First-principles data

PET-MAD, harmonic, on a structure that the potential relaxed and DFT didn't predicts that K3Pb5ThF17 in Pm (element: F) has a lowest Γ-point optical phonon frequency from a machine-learned potential (negative if imaginary) of 22 cm^-1, a highest Γ-point phonon frequency without LO-TO splitting (machine-learning potential) of 449 cm^-1, a lowest phonon frequency at cell-doubling wavevectors from a machine-learning potential (negative if imaginary) of 21 cm^-1, a largest imaginary phonon frequency from a machine-learning potential (given as negative, 0 if none) of 0 cm^-1, a MLIP maximum phonon frequency of 457 cm^-1 and a MLIP-predicted mean phonon wavenumber of 176 cm^-1.
PET-MAD, harmonic, on a structure that the potential relaxed and DFT didn't predicts that SrMg2Ge in Cmcm has a lowest Γ-point optical phonon frequency from a machine-learned potential (negative if imaginary) of 83 cm^-1, a highest Γ-point phonon frequency without LO-TO splitting (machine-learning potential) of 259 cm^-1, a lowest phonon frequency at cell-doubling wavevectors from a machine-learning potential (negative if imaginary) of 53 cm^-1, a largest imaginary phonon frequency from a machine-learning potential (given as negative, 0 if none) of 0 cm^-1, a MLIP maximum phonon frequency of 278 cm^-1 and a MLIP-predicted mean phonon wavenumber of 156 cm^-1.
PET-MAD, harmonic, on a structure that the potential relaxed and DFT didn't gives AuTaWTe5 in P2/m a lowest Γ-point optical phonon frequency from a machine-learned potential (negative if imaginary) of 7 cm^-1, a highest Γ-point phonon frequency without LO-TO splitting (machine-learning potential) of 216 cm^-1, a lowest phonon frequency at cell-doubling wavevectors from a machine-learning potential (negative if imaginary) of -84 cm^-1, a largest imaginary phonon frequency from a machine-learning potential (given as negative, 0 if none) of -84 cm^-1 and a MLIP maximum phonon frequency of 216 cm^-1.
PET-MAD, harmonic, on a structure that the potential relaxed and DFT didn't predicts that MgCoSb6 in P-1 has a lowest Γ-point optical phonon frequency from a machine-learned potential (negative if imaginary) of 14 cm^-1, a highest Γ-point phonon frequency without LO-TO splitting (machine-learning potential) of 325 cm^-1, a lowest phonon frequency at cell-doubling wavevectors from a machine-learning potential (negative if imaginary) of 6 cm^-1, a largest imaginary phonon frequency from a machine-learning potential (given as negative, 0 if none) of 0 cm^-1, a MLIP maximum phonon frequency of 326 cm^-1 and a MLIP-predicted mean phonon wavenumber of 136 cm^-1.
PET-MAD, harmonic, on a structure that the potential relaxed and DFT didn't gives Au2HfO5 in P2_1/c a lowest Γ-point optical phonon frequency from a machine-learned potential (negative if imaginary) of 17 cm^-1, a highest Γ-point phonon frequency without LO-TO splitting (machine-learning potential) of 715 cm^-1, a lowest phonon frequency at cell-doubling wavevectors from a machine-learning potential (negative if imaginary) of 9 cm^-1, a largest imaginary phonon frequency from a machine-learning potential (given as negative, 0 if none) of 0 cm^-1, a MLIP maximum phonon frequency of 749 cm^-1 and a MLIP-predicted mean phonon wavenumber of 355 cm^-1.